Calculated properties

* Mo14 Ti1 V1 (space group No. 65): r2SCAN meta-GGA cell volume (Z = 2) 495.4 Å³
* Ir1 Ni2 Si1 (space group No. 74): r2SCAN meta-GGA cell volume 186.6 Å³, number of atoms in the cell 16, volume per atom 11.66 Å³